Computed values

DFT-r2SCAN gives Ca2NiO4 (space group I4/mmm) a volume of the conventional unit cell (14 atoms) of 157.8 Å³. r2SCAN+rVV10 predicts that Ga8Sb7N (space group F-43m) has a volume of the conventional unit cell (Z = 4) of 1654 Å³ and a volume per atom of 25.85 Å³. PET-OMat-S (machine-learned potential) gives GeSnSTe (space group I-4m2) a volume of the conventional unit cell of 425.0 Å³, a number of formula units Z of 4 and a volume per atom of 26.56 Å³. DFT-PBEsol gives Nb3S2O2 (space group Pm) a volume of the conventional unit cell (Z = 2) of 229.0 Å³. mBEEF gives NbRu3B (space group Pm-3m) a volume of the conventional unit cell (Z = 1) of 65.15 Å³ and a volume per atom of 13.03 Å³. DFT-r2SCAN predicts that fcc metallic silver has a volume of the conventional unit cell (4 atoms) of 69.22 Å³. PET-OMAD-S (machine-learned potential) predicts that Ag3BiTe4 (space group I-42m) has a volume of the conventional unit cell (16 atoms) of 526.5 Å³. DFT-r2SCAN gives Rb2KInI4 (space group P2/m) a volume of the conventional unit cell of 377.4 Å³ and a number of atoms in the cell of 8. PW91 gives B2 caesium chloride a volume of the conventional unit cell (Z = 1) of 73.27 Å³. DFT-PBEsol gives Ba3ZrSn2O9 (space group P-3m1) a volume of the conventional unit cell (Z = 1) of 212.9 Å³ and a volume per atom of 14.19 Å³. DFT-HSE06 gives GaGeSiP (space group R3m) a volume of the conventional unit cell (hexagonal axes, 12 atoms) of 250.2 Å³. PET-OMAD-S (machine-learned potential) predicts that anti-ThCr2Si2-type La2BiO2 has a volume of the conventional unit cell of 233.7 Å³ and a number of atoms in the cell of 10. SevenNet-l3i5 (machine-learned potential) predicts that BaCuF4 (space group P4/mbm) has a volume of the conventional unit cell of 203.1 Å³ and a number of formula units Z of 2. BEEF-vdW predicts that PtCu2Al (space group F-43m) has a volume of the conventional unit cell (16 atoms) of 219.1 Å³. PET-OMAD-S (machine-learned potential) predicts that V2WNb2C5 (space group R-3m) has a volume of the conventional unit cell (hexagonal axes) of 298.9 Å³ and a number of formula units Z of 3. r2SCAN+rVV10 gives Zr2RhCu (space group Fm-3m) a volume of the conventional unit cell (Z = 4) of 278.4 Å³ and a volume per atom of 17.40 Å³. DFT-r2SCAN gives ReAl12 (space group Im-3) a volume of the conventional unit cell (26 atoms) of 418.6 Å³. DFT (LDA) predicts that cubic cesium cadmium trichloride (space group Pm-3m) has a volume of the conventional unit cell (5 atoms) of 135.6 Å³. r2SCAN+rVV10 gives Ca3SiO4I2 (space group P-1) a volume of the conventional unit cell (20 atoms) of 399.2 Å³. PET-MAD-S 1.6 (machine-learned potential) gives red copper oxide (space group Pn-3m) a volume of the conventional unit cell (Z = 2) of 76.31 Å³ and a volume per atom of 12.72 Å³. DFT-r2SCAN gives ZrCo2Ga Heusler alloy a volume of the conventional unit cell (Z = 4) of 218.8 Å³ and a volume per atom of 13.68 Å³. DFT-PBEsol predicts that Au2In2Bi (space group P3m1) has a volume of the conventional unit cell of 123.7 Å³, a number of atoms in the cell of 5 and a volume per atom of 24.75 Å³. PBE+D3(BJ) gives Ga2NP (space group P-6m2) a volume of the conventional unit cell (4 atoms) of 66.59 Å³ and a volume per atom of 16.65 Å³. GFN1-xTB (tight binding) predicts that Ga4Al2SbPAs4 (space group C2) has a volume of the conventional unit cell (Z = 2) of 569.7 Å³.